First-principles data

Compound & Space group & Functional & Remark & Result \\
\hline
TaNb$_2$Sb$_3$ & Imm2 & PBEsol & - & cell volume V 496.4 Å³; number of formula units Z 4 \\
Sr$_2$CoAuP & P4/mmm & PET-OMat-S (machine-learned potential) & - & cell volume V (5 atoms) 139.4 Å³ \\
AuAl & I4/mcm & EAM (force field) & - & cell volume V 401.9 Å³; number of atoms in the cell 16 \\
Mg2Co3In & Cmmm & HSE06 & doubtful & cell volume V (Z = 2) 202.3 Å³ \\
YNiP$_2$ & Pnma & r2SCAN & - & cell volume V (16 atoms) 264.6 Å³ \\
GePb3C3Sn & Pmm2 & MACE-MPA-0 (machine-learned potential) & - & cell volume V 165.6 Å³; number of atoms in the cell 8; volume per atom 20.70 Å³ \\
ScAu4 & I4/m & PET-OMat-S (machine-learned potential) & - & cell volume V 180.9 Å³; number of atoms in the cell 10 \\
CsCl-type RuSi & Pm-3m & SOGGA11 & - & cell volume V 25.15 Å³; number of atoms in the cell 2 \\
Mo$_3$Pd$_5$ & Pmm2 & PET-OMat-S (machine-learned potential) & - & cell volume V 123.1 Å³; number of atoms in the cell 8 \\
TaOs2In & Fm-3m & MACE-MPA-0 (machine-learned potential) & - & cell volume V 259.6 Å³; number of atoms in the cell 16 \\
CuAlSTe & Ama2 & PBEsol & doubtful: it relaxed to a cell whose proportions differ from the given one's by over 8% & cell volume V 711.9 Å³; number of formula units Z 8 \\
MgHfO3 & R-3 & SevenNet-l3i5 (machine-learned potential) & - & cell volume V (hexagonal axes) 351.8 Å³; number of atoms in the cell 30 \\
Cs2SrMgBi2 & Ibam & r²SCAN+rVV10 & - & cell volume V 1038 Å³; number of formula units Z 4 \\
NbMoCN & C2 & PBEsol & - & cell volume V 167.1 Å³; number of atoms in the cell 16 \\
MoNi2 & P6/mmm & EAM (force field) & - & cell volume V (3 atoms) 39.42 Å³ \\
Sr$_3$Ca$_2$PtCd$_2$ & Fmmm & r2SCAN & - & cell volume V 2155 Å³; number of atoms in the cell 64; volume per atom 33.67 Å³ \\